crystal & space group & case & theory & remark & result & measured \\
\hline
Cu$_7$Ni & Fm$\bar{3}$m, No. 225 & - & r2SCAN & - & dimensionless electron–phonon coupling λ$_{el}$-ph 0.092; electronic mean free path ℓ at 300 K 39.44 nm & - \\
VW & Cmmm & - & r2SCAN & - & dimensionless electron–phonon coupling λ$_{el}$-ph 0.472; electronic mean free path ℓ at 300 K 7.911 nm & - \\
ZnSrBaGe & Amm2, No. 38 & on the lattice of BaSrSnGe & PBEsol & doubtful & dimensionless electron–phonon coupling λ$_{el}$-ph 0.827; electronic mean free path ℓ at 300 K 1.739 nm & - \\
W$_2$VCN$_2$ & Amm2, No. 38 & on the lattice of NbW2CN2 & r2SCAN & - & dimensionless electron–phonon coupling λ$_{el}$-ph 0.479; electronic mean free path ℓ at 300 K 5.148 nm & - \\
AgRuMgSi & F$\bar{4}$3m, No. 216 & - & r2SCAN & doubtful: two programs disagree under PBEsol & dimensionless electron–phonon coupling λ$_{el}$-ph 0.653 & - \\
InIrLi$_2$ & F$\bar{4}$3m, No. 216 & - & PBEsol & - & dimensionless electron–phonon coupling λ$_{el}$-ph 0.255; electronic mean free path ℓ at 300 K 16.02 nm & - \\
bcc Ta & - & - & PBEsol & - & dimensionless electron–phonon coupling λ$_{el}$-ph 0.947; electronic mean free path ℓ at 300 K 3.668 nm & electron–phonon coupling constant = 0.65 (empirical value) \\
AlGaNAs & R3m, No. 160 & +2.4% shear strain between [0001] and [11-20] & r2SCAN & doubtful & dimensionless electron–phonon coupling λ$_{el}$-ph 0.241; electronic mean free path ℓ at 300 K 12.46 nm & - \\